Calculated properties

Ba2NI (#160) by DD-r2SCANH with spin-orbit coupling -> excess of the least direct gap over the band gap by DD-r2SCANH 0.00 eV
BiCs4H (#36) by DD-r2SCANH with spin-orbit coupling -> excess of the least direct gap over the band gap by DD-r2SCANH 0.25 eV
LiSbS2 (#36) by DD-r2SCANH with spin-orbit coupling -> excess of the least direct gap over the band gap by DD-r2SCANH 0.21 eV
LaB2N3 (#189) by DD-r2SCANH with spin-orbit coupling -> excess of the least direct gap over the band gap by DD-r2SCANH 0.08 eV
Na2S3O10 (#5) by DD-r2SCANH -> excess of the least direct gap over the band gap by DD-r2SCANH 0.01 eV
BeLiSb (#186) by DD-r2SCANH with spin-orbit coupling -> excess of the least direct gap over the band gap by DD-r2SCANH 0.37 eV
vacancy-ordered double perovskite HfRb2Br6 by DD-r2SCANH with spin-orbit coupling -> excess of the least direct gap over the band gap by DD-r2SCANH 0.00 eV
LiPb2Br5 (C2/c) by DD-r2SCANH with spin-orbit coupling -> excess of the least direct gap over the band gap by DD-r2SCANH 0.11 eV
MgKBr3 (#160) by DD-r2SCANH with spin-orbit coupling -> excess of the least direct gap over the band gap by DD-r2SCANH 0.20 eV
B1 caesium chloride by DD-r2SCANH with spin-orbit coupling -> excess of the least direct gap over the band gap by DD-r2SCANH 0.08 eV
RhOF (Pmn21) by DD-r2SCANH with spin-orbit coupling -> excess of the least direct gap over the band gap by DD-r2SCANH 0.09 eV
fluorite-type strontium dichloride (#225) by DD-r2SCANH with spin-orbit coupling -> excess of the least direct gap over the band gap by DD-r2SCANH 0.16 eV
YLiCs2F6 (#225) by DD-r2SCANH with spin-orbit coupling -> excess of the least direct gap over the band gap by DD-r2SCANH 0.00 eV
Li2TiO3 (Imm2) by DD-r2SCANH -> excess of the least direct gap over the band gap by DD-r2SCANH 0.15 eV
TiCu2Cl6 (#148) by DD-r2SCANH with spin-orbit coupling -> excess of the least direct gap over the band gap by DD-r2SCANH 0.09 eV
Cs2HgCdBr6 (P-3m1) by DD-r2SCANH with spin-orbit coupling -> excess of the least direct gap over the band gap by DD-r2SCANH 0.00 eV